First-principles data

In2AlSb3 (#44) by vdW-DF3-opt2 → cell volume V 399.7 Å³, number of atoms in the cell 12
Al3PS3 (#9) by r²SCAN+rVV10 → cell volume 597.5 Å³, number of atoms in the cell 28, volume per atom 21.34 Å³
InAuO (#28) by rev-vdW-DF2 → conventional cell volume (Z = 4) 243.5 Å³
Ga3AlN2P2 (Pm) by r²SCAN → conventional cell volume (8 atoms) 122.3 Å³, volume per atom 15.29 Å³
SrNiO3 (strontium nickelate) (#15) by rev-vdW-DF2 → unit-cell volume (60 atoms) 697.8 Å³
MgGe2 (#136) by LDA → cell volume 141.4 Å³, number of formula units Z 2
Ni4AlGe3 (#229) by LDA → volume of the conventional unit cell (16 atoms) 191.6 Å³, volume per atom 11.97 Å³
LiIrIn2 (#225) by MACE-MPA-0 (machine-learned potential) → unit cell volume 280.4 Å³, number of atoms in the cell 16
Ti2MoCr (Pmma) by r²SCAN → unit-cell volume 372.0 Å³, number of atoms in the cell 24
As2S7 (#2) by PET-OMAD-S+D3(BJ) (machine-learned potential) → conventional cell volume 365.8 Å³, number of formula units Z 2
AgCuAl2 (#164) by PBE → volume of the unit cell 69.43 Å³, number of atoms in the cell 4
Pt2AgB (R-3m) by r²SCAN → cell volume V (hexagonal axes, 12 atoms) 172.7 Å³
MoGaAl4 (Cmc21) by r²SCAN → cell volume V 367.2 Å³, number of atoms in the cell 24
RbMnP (P4/nmm) by r²SCAN → conventional cell volume 167.7 Å³, number of atoms in the cell 6
WN2 (P63/mmc) by PET-OMat-S (machine-learned potential) → unit cell volume 58.31 Å³, number of atoms in the cell 6, volume per atom 9.718 Å³
NbV (#221) by PET-OMAD-S (machine-learned potential) → volume of the conventional unit cell 30.56 Å³, number of formula units Z 1
Rb2MoOBr5 (#107) by PBEsol → cell volume (Z = 2) 553.4 Å³
Ca3Hf5O3N5 (#123) by r²SCAN → unit cell volume 196.0 Å³, number of atoms in the cell 16
ZnGeN2 (zinc germanium nitride) (#187) by LDA → unit cell volume 49.18 Å³, number of atoms in the cell 4
NaCuO2 (C2/m) by r²SCAN+rVV10 → cell volume V (8 atoms) 88.96 Å³
Ti7Ga2O6 (#12) by PBEsol → unit cell volume 348.0 Å³, number of formula units Z 2, volume per atom 11.60 Å³
Nb (Im-3m) by r²SCAN → cell volume V 35.99 Å³, number of atoms in the cell 2
Ba2Be2ZrO6 (#12) by r²SCAN → volume of the conventional unit cell 296.6 Å³, number of atoms in the cell 22, volume per atom 13.48 Å³
C8H10N6O2 (#14) by r²SCAN+rVV10 → volume of the unit cell 466.4 Å³, number of formula units Z 2
La6Sn3O2 (I4/mmm) by LDA → volume of the conventional unit cell 610.4 Å³, number of formula units Z 2
HP-Bi2O3 (P31c) by r²SCAN → unit cell volume 320.9 Å³, number of atoms in the cell 20, volume per atom 16.05 Å³
MgSnO3 (Cmcm) by r²SCAN → conventional cell volume 216.0 Å³, number of formula units Z 4
TlI-type tin(II) sulfide by r²SCAN+rVV10 → cell volume V (Z = 4) 190.9 Å³
W3Cu2Al3 (#156) by PBEsol → unit cell volume (8 atoms) 123.0 Å³
cubic lead titanium oxide by LDA → unit-cell volume 58.84 Å³, number of atoms in the cell 5
GaBP2 (P-4m2) by PBE → cell volume 63.62 Å³, number of atoms in the cell 4, volume per atom 15.90 Å³
BeZrN2 (#62) by r²SCAN → unit cell volume (Z = 4) 149.8 Å³